Calculated properties

With r2SCAN+rVV10, we obtain for the (0001) surface of Y2GeI2 (R-3m) a surface energy of 0.11 J m-2.
Calculations on ZrMo$_{2}$O$_{8}$ (Pmn2$_{1}$, No. 31) (-1% strain applied along the [010] axis) with PBEsol+U yield a calculated VBM–CBM gap of 3.29 eV.
Calculations on a (100) film of CaPdAuGa$_{2}$ (film thickness ~8 Å, plane indexed on the ordered lattice) with HSEsol (remark: doubtful) yield a DOS within ~0.2 eV of E$_{F}$ of 0.507 states/eV per atom.
With r2SCAN shifted to the HSE06 gap, we obtain for SrCuH$_{2}$F$_{8}$ (P$\bar{1}$, No. 2) a calculated E$_{onset}$ − E$_{g}$ of 0.04 eV, a threshold energy for direct absorption of 10 per micrometer of 3.41 eV, an α$_{dir}$(589 nm) of 0.00 per μm and an ideal PCE at 0.5 μm absorber thickness (direct transitions only) of 4.5 %.
Calculations on Hf2TiN (Immm) with r²SCAN yield a plasma frequency ω$_{p}$ of 3.62 eV, a r.m.s. Fermi speed of 4.26 ×10⁵ m/s, a bulk resistivity × electron mean free path of 16.6 ×10⁻¹⁶ Ω m², an ω$_{p}$,min of 2.85 eV, a ħω_p (max) of 4.66 eV and a ρλ product along the best axis of 9.61 ×10⁻¹⁶ Ω m².
Calculations on CaC2O4·3H2O (P-1) with HSE06 yield a high-frequency dielectric constant ε$_{∞}$ of 2.29, a refractive index of 1.51, a Δn of 0.073, an optical reflectivity at photon energies below E$_{g}$ of 0.042 and an α$_{e}$ of 11.1 Å³ per formula unit.
With r²SCAN, we obtain for CuBe$_{2}$GaS$_{4}$ (I$\bar{4}$2m, No. 121) (remark: without LO-TO splitting) a highest optical phonon frequency at Γ of 558 cm-1.
With r²SCAN, we obtain for BaNiSe$_{2}$ (P4/nmm, No. 129) an average Bader charge of Ba of 1.46 e, an average Bader charge of Ni of 0.48 e and an average Bader charge of Se of -0.97 e.
With r²SCAN, we obtain for Sn substituting for V in Cs2AgVS4 (Fddd) (1 in 4) a max. atomic spin moment m$_{s}$ of 0.084 Bohr magnetons.
With r²SCAN, we obtain for V4Mo3Pd (P4/mmm) an unscreened Drude ħω_p of 3.78 eV, a minimum unscreened ħω_p over polarizations of 3.63 eV, a lowest plasmon excitation energy of 10.84 eV, a plasmonic figure of merit −ε′/ε″ at 633 nm of 0.32, a total solar absorptance of an opaque surface of 31 % and a luminous transmittance T$_{lum}$ for a 10 nm thin film of 13 %.
With HSE06, we obtain for the (10-1) surface of Nb15MoO40F (C2) (ending in O over Nb (out of NbO), O, O (out of NbO), Nb (out of NbO), O, O (out of NbO), O, Nb (out of NbO), O, O (out of NbO), O and Nb, from the bulk band edges) a conduction band minimum below the vacuum level of 4.00 eV.
With r²SCAN, we obtain for K$_{2}$HfF$_{6}$ (Fm$\bar{3}$m, No. 225) a formation energy per atom of -3.62 eV atom⁻¹.
With PET-MAD-S 1.6 (machine-learned potential), we obtain for PtAgCuAl (Pmmm, No. 47) a lowest ω$_{opt}$(Γ) (< 0 if imaginary) of 86.97 cm-1.
Calculations on AgRh$_{2}$F$_{12}$ (P$\bar{1}$, No. 2) with r2SCAN+rVV10 yield a stiffness coefficient c$_{44}$ of 13.6 GPa, a stiffness coefficient c$_{55}$ of 13.3 GPa, a stiffness coefficient c$_{66}$ of 9.2 GPa, a stiffness coefficient c$_{14}$ of -2.1 GPa, a stiffness coefficient c$_{15}$ of 0.3 GPa and a stiffness coefficient c$_{16}$ of 1.6 GPa.
Calculations on Si2CGe (Cmm2) with PBEsol yield a volume per atom of 15.0 A^3/atom.
Calculations on PtAsSe$_{4}$ (C2/m, No. 12) with r2SCAN+rVV10 yield an unscreened Drude ħω_p of 2.47 eV, a minimum unscreened ħω_p over polarizations of 1.54 eV, a lowest plasmon excitation energy of 20.65 eV, an interband absorption edge of 0.44 eV, a total solar absorptance of an opaque surface of 56 % and a luminous transmittance T$_{lum}$ for a 10 nm thin film of 28 %.
With HSE06 with r2SCAN's spin-orbit shift, we obtain for a MgCl$_{2}$/HfS$_{2}$ heterobilayer a calculated band gap of HfS$_{2}$ of 2.01 eV and a calculated band gap of MgCl$_{2}$ of 7.44 eV.
With HSE06+BSE, we obtain for HfSiO4 (I41/amd) (at 15 GPa) an E$_{b}$ (lowest direct exciton) of 1.004 eV, an energy of the lowest optically active exciton of 6.570 eV and a BSE refractive index at 589 nm of 2.049.
Calculations on MgPtBi (F$\bar{4}$3m, No. 216) with r2SCAN+rVV10 yield a D$_{calc}$ of 10.66 g/cm³, a cohesive energy of the solid of 4.07 eV atom⁻¹ and a DOS(E$_{F}$) of 0.37 per eV per atom.
With r²SCAN, we obtain for Y$_{2}$OS (P4/nmm, No. 129) a magnitude of the S quadrupole coupling constant of 2.16 MHz and a highest S NQR frequency of 1.08 MHz.
Calculations on Ba$_{4}$O$_{3}$ (P$\bar{4}$3m, No. 215) with r2SCAN+rVV10 yield an energy above the ground-state hull of 123 meV atom⁻¹, a cohesive energy of the solid of 4.80 eV atom⁻¹ and a D$_{calc}$ of 4.53 g/cm³.
Calculations on HfAuSi (C2/m, No. 12) with r²SCAN yield an interband ε$_{2}$ averaged over 800–2500 nm of 29.
With r²SCAN, we obtain for CaPdZnSi$_{2}$ (I$\bar{4}$m2, No. 119) a bulk resistivity times mean free path along the axis where the product is largest of 16.3 ×10⁻¹⁶ Ω m².
Calculations on an antimony dopant on a silicon site (SbSi) in β-SiB$_{3}$ (8i, frac. coords. 0.23 0.25 0.56, growth conditions minimizing the defect's E$_{form}$) with r2SCAN with HSE06 band edges (remark: further charges may be stable) yield a formation energy with the Fermi level at midgap of 0.41 eV.